KMnBi (P4/nmm), at 300 K by r2SCAN+rVV10 → phonon frequency at which cumulative κ_lat reaches 50% of the total 30 cm-1, phonon frequency at which cumulative κ_lat reaches 90% of the total 71 cm-1
CrVMoO7 (P-1), at 600 K by r2SCAN+U → phonon frequency at which cumulative κ_lat reaches 90% of the total 395 cm-1
211 MAX phase AlV₂C, at T = 300 K by DFT-r2SCAN → phonon frequency at which cumulative κ_lat reaches 50% of the total 212 cm-1, phonon frequency at which cumulative κ_lat reaches 90% of the total 285 cm-1
zircon-type DyAsO₄, at T = 300 K by DFT-r2SCAN → phonon frequency at which cumulative κ_lat reaches 50% of the total 65 cm-1, phonon frequency at which cumulative κ_lat reaches 90% of the total 160 cm-1
Pt₂TlS₃ (P-3m1), at T = 600 K by DFT-r2SCAN → phonon frequency at which cumulative κ_lat reaches 50% of the total 51 cm-1, phonon frequency at which cumulative κ_lat reaches 90% of the total 167 cm-1
Cr₂Sr₃O₆ (I4/mmm), at T = 600 K by r2SCAN+U → phonon frequency at which cumulative κ_lat reaches 50% of the total 81 cm-1, phonon frequency at which cumulative κ_lat reaches 90% of the total 375 cm-1
Cu₃La₃Sb₄ (I-43d), at T = 600 K by DFT-r2SCAN → phonon frequency at which cumulative κ_lat reaches 50% of the total 49 cm-1, phonon frequency at which cumulative κ_lat reaches 90% of the total 115 cm-1
MgTa2O6 (P42/mnm), at 300 K by DFT-r2SCAN → phonon frequency at which cumulative κ_lat reaches 50% of the total 68 cm-1, phonon frequency at which cumulative κ_lat reaches 90% of the total 227 cm-1
ordered In₀.₅Al₀.₅BO₃ (R-3), at T = 300 K by DFT-r2SCAN → phonon frequency at which cumulative κ_lat reaches 50% of the total 91 cm-1, phonon frequency at which cumulative κ_lat reaches 90% of the total 305 cm-1
alumotantite (TaAlO₄), at T = 300 K by DFT-r2SCAN → phonon frequency at which cumulative κ_lat reaches 50% of the total 90 cm-1, phonon frequency at which cumulative κ_lat reaches 90% of the total 291 cm-1
Rb2Gd4Cu4S9 (C2/m), at 300 K by DFT-r2SCAN → phonon frequency at which cumulative κ_lat reaches 50% of the total 34 cm-1, phonon frequency at which cumulative κ_lat reaches 90% of the total 98 cm-1
NbAg₃Te₄ (P-43m), at T = 600 K by r2SCAN+rVV10 → phonon frequency at which cumulative κ_lat reaches 50% of the total 17 cm-1, phonon frequency at which cumulative κ_lat reaches 90% of the total 46 cm-1
corundum-type In₂S₃, at T = 600 K by DFT-r2SCAN → phonon frequency at which cumulative κ_lat reaches 50% of the total 41 cm-1, phonon frequency at which cumulative κ_lat reaches 90% of the total 127 cm-1
olivine Fe₂GeS₄, at T = 600 K by DFT-r2SCAN → phonon frequency at which cumulative κ_lat reaches 50% of the total 48 cm-1, phonon frequency at which cumulative κ_lat reaches 90% of the total 116 cm-1
Cu2InGaTe4 (I-4), at 300 K by r2SCAN+rVV10 → phonon frequency at which cumulative κ_lat reaches 50% of the total 31 cm-1, phonon frequency at which cumulative κ_lat reaches 90% of the total 70 cm-1
Cs₃SbO₃ (P2₁3), at T = 300 K by r2SCAN+rVV10 → phonon frequency at which cumulative κ_lat reaches 50% of the total 20 cm-1, phonon frequency at which cumulative κ_lat reaches 90% of the total 47 cm-1